Simulation summary

When orthorhombic Ag2SeSiTe2 [Cmc2_1] is calculated with r²SCAN+rVV10 (remark: without LO-TO splitting), the top optical phonon is 383 cm⁻¹.